DFT results

formula & symmetry & method & reflection dip wavelength λ$_{dip}$ [nm] & reflectance at the dip [%] \\
\hline
MoCr$_{3}$Ga$_{2}$C$_{2}$ & P3m1 & DFT-r2SCAN & 410 & 45 \\
CaSnGe & Cmcm & DFT-r2SCAN & 430 & 46 \\
Ca3IrN3 & P63/m & DFT-r2SCAN & 460 & 19 \\
Zr$_{3}$Ag$_{2}$ & I4/mmm & DFT-r2SCAN & 440 & 51 \\
Zr2Au2Zn15 & R-3m & DFT-r2SCAN & 570 & 49 \\
Ba$_{3}$Pd$_{4}$In$_{4}$ & I$\bar{4}$3m & DFT-r2SCAN & 600 & 42 \\
ScTaRuRh & F$\bar{4}$3m & DFT-r2SCAN & 480 & 43 \\
La$_{3}$Rh$_{3}$Bi$_{4}$ & I$\bar{4}$3d & r2SCAN+rVV10 & 650 & 35 \\
CaIr$_{4}$Sn$_{6}$ & I$\bar{4}$2m & DFT-r2SCAN & 450 & 46 \\
BaCa$_{2}$Ga$_{2}$Al$_{2}$ & R$\bar{3}$m & DFT-r2SCAN & 410 & 50 \\
YSc$_{2}$O$_{4}$ & Cmcm & DFT-r2SCAN & 460 & 4 \\
Cr$_{2}$C & Pnnm & DFT-r2SCAN & 440 & 47 \\
Co2Zn & I4/mmm & DFT-r2SCAN & 630 & 56 \\
La$_{2}$AlSi$_{2}$ & P4/mbm & DFT-r2SCAN & 400 & 51 \\
antiperovskite Ti3TlN & - & DFT-r2SCAN & 670 & 43 \\
Ni$_{2}$AuSn & Pmmn & DFT-r2SCAN & 480 & 41 \\